DFT results

compound, space group, theory, remark, result
Zr₂MoCu, "P4/mmm, No. 123", r2SCAN meta-GGA, -, bulk modulus B 132 GPa
In₂AlF₆, "C2/m, No. 12", r2SCAN meta-GGA, "metallic, and in good metals electrons carry most of the heat", "K/G 1.86; longitudinal sound velocity 4.56 km s⁻¹; shear wave velocity 2.55 km s⁻¹; mean sound velocity vm 2.84 km s⁻¹; θD 353 K; κL,min 0.93 W m-1 K-1"